According to PBEsol, Zr2S (P-3m1) has a unit-cell volume (Z = 1) of 59.11 Å³.
At the PET-OMat-S (machine-learned potential) level, NiMo2Si2 (C2/m) shows a volume of the unit cell of 268.7 Å³ and a number of atoms in the cell of 20.
According to PBE, Pb2Zn2SSe3 (Pm) (remark: doubtful) has a cell volume V of 205.0 Å³ and a number of formula units Z of 1.
At the PBE+D3(BJ) level, BiSb (Fm-3m) shows a unit cell volume (8 atoms) of 249.9 Å³.
According to r²SCAN, Ta4O7Cl5 (Cmmm) has a unit cell volume of 1978 Å³ and a number of formula units Z of 4.
According to PET-OMat-S (machine-learned potential), GdPd2P2 (I4/mmm) has a volume of the unit cell (Z = 2) of 168.1 Å³.
According to PET-OMat-S (machine-learned potential), chalcopyrite zinc tin diphosphide has a unit-cell volume (Z = 4) of 371.4 Å³ and a volume per atom of 23.21 Å³.
According to PBEsol, Hf2VC3 (P-3m1) has a volume of the unit cell of 66.65 Å³ and a number of atoms in the cell of 6.